First-principles data

1. anti-Ruddlesden-Popper Sr$_{4}$Sb$_{2}$O: HSE06+SOC Seebeck coefficient at zero doping and T = 900 K -238 μV K⁻¹
2. Ta4Ir5Sb5 in I-4: r²SCAN+SOC (remark: The undoped crystal's own electrons and holes change the coefficient by 10 μV/K or more up to 10¹⁸ per cm³ at 900 K, and the second set's often at heavier doping and lower temperature too. Those values hang on the gap, and on giving electrons and holes the same relaxation time. HSE06 gives these bands a gap of 1.53 eV) Seebeck coefficient at zero doping and T = 600 K -351 μV K⁻¹, Seebeck coefficient at zero doping and T = 900 K -274 μV K⁻¹
3. La5Pb3P in P63/mcm: r²SCAN+SOC (remark: The undoped crystal's own electrons and holes change the coefficient by 10 μV/K or more up to 10²⁰ per cm³ at 300 K, up to 10²¹ at 600 K and up to 10²¹ at 900 K, and the second set's often at heavier doping and lower temperature too. Those values, of which some even have their sign reversed, hang on the gap, and on giving electrons and holes the same relaxation time. r2SCAN can close a real gap. HSE06 gives these bands no gap) thermoelectric power of the undoped crystal parallel to the a axis at 300 K -108 μV K⁻¹, thermoelectric power of the undoped crystal parallel to the a axis at 600 K -87 μV K⁻¹, thermoelectric power of the undoped crystal parallel to the a axis at 900 K -75 μV K⁻¹, thermoelectric power of the undoped crystal parallel to the c axis at 300 K 53 μV K⁻¹, thermoelectric power of the undoped crystal parallel to the c axis at 600 K 25 μV K⁻¹, thermoelectric power of the undoped crystal parallel to the c axis at 900 K 1 μV K⁻¹
4. β-SnS in Cmcm: HSE06+SOC thermoelectric power of the undoped crystal parallel to the a axis at 300 K 696 μV K⁻¹, thermoelectric power of the undoped crystal parallel to the a axis at 600 K 389 μV K⁻¹, thermoelectric power of the undoped crystal parallel to the a axis at 900 K 269 μV K⁻¹, intrinsic Seebeck coefficient along the b axis at 300 K -843 μV K⁻¹, intrinsic Seebeck coefficient along the b axis at 600 K -526 μV K⁻¹, intrinsic Seebeck coefficient along the b axis at 900 K -417 μV K⁻¹